Calculated properties

1. GaRhNiLaP in P4/nmm, tetragonal: DFT-r2SCAN cell volume per atom 16.7 Å3/atom
2. GaFe4 in I4/m, tetragonal: DFT-r2SCAN cell volume per atom 12.2 Å3/atom
3. ZrTiMo2Mg2C2 in P3m1, 2 + 2 superlattice: DFT-r2SCAN cell volume per atom 15.7 Å3/atom
4. 6H-perovskite Ru2EuBa3O9: DFT-r2SCAN cell volume per atom 15.0 Å3/atom
5. UInCuSe3 in Cmcm, orthorhombic: r2SCAN+rVV10 cell volume per atom 25.5 Å3/atom
6. Ta3ZnC2 in P63/mmc: DFT-r2SCAN cell volume per atom 13.2 Å3/atom
7. Al2AgCuTa2 in C2/m, monoclinic: r2SCAN+D3(BJ) cell volume per atom 15.0 Å3/atom
8. GaPt5 in P-62m, hexagonal: r2SCAN+D3(BJ) cell volume per atom 14.9 Å3/atom
9. La2C3O9 in R-3c, rhombohedral: DFT-HSE06 cell volume per atom 18.6 Å3/atom
10. Nb2C in P-3m1: DFT-PBEsol cell volume per atom 13.8 Å3/atom
11. RhYLa2Ca in P4/mmm, tetragonal: DFT-r2SCAN cell volume per atom 35.8 Å3/atom
12. Ga2InN2As in P3m1, trigonal, (10-10) in-plane biaxial strain of +3.6%: HISS cell volume per atom 16.6 Å3/atom
13. Sn3In4Ca2 in C2/m, monoclinic: DFT-r2SCAN cell volume per atom 26.9 Å3/atom
14. Ni2Ti2Zr in P4/mbm, tetragonal: DFT-r2SCAN cell volume per atom 15.3 Å3/atom
15. Na6CaPdSc2O8 in P-1: r2SCAN+rVV10 cell volume per atom 13.0 Å3/atom
16. Au6TiZr in C2/m, monoclinic: DFT-r2SCAN cell volume per atom 17.7 Å3/atom